First-principles data

1. monoclinic SnLiCsCl4 in P21/m: r²SCAN+rVV10 normalized first moment of the occupied Cl 3p projected density of states about the VBM -2.02 eV
2. hexagonal InMnLa3S7 in P63: r²SCAN normalized first moment of the occupied In 5s projected density of states about the VBM -6.74 eV, number of electrons in occupied 5p states per In atom 1.6, number of electrons in occupied 3p states per S atom 4.8, normalized first moment of the occupied S 3p projected density of states about the VBM -2.37 eV
3. orthorhombic AlCuRb2P2 in Ibam: r²SCAN+rVV10 normalized first moment of the occupied P 3p projected density of states about the VBM -2.75 eV
4. rhombohedral Ta6SnK2Br18 in R-3: r²SCAN+rVV10 normalized first moment of the occupied Ta 5d projected density of states about the VBM -2.96 eV, number of electrons in occupied 4p states per Br atom 5.3, normalized first moment of the occupied Br 4p projected density of states about the VBM -3.77 eV